Simulation summary

compound; space group; functional; result
SnSrO3; Imma, #74; LDA; "unit cell volume 262.3 Å³; number of atoms in the cell 20"
orthorhombic WSnO4; -; r²SCAN; "unit cell volume 331.0 Å³; number of formula units Z 4; volume per atom 13.79 Å³"
AgPd2Mg; Fm-3m, #225; AM05; unit cell volume (Z = 4) 250.3 Å³
WReS4; P-6m2; rev-vdW-DF2; "unit cell volume 106.8 Å³; number of formula units Z 1"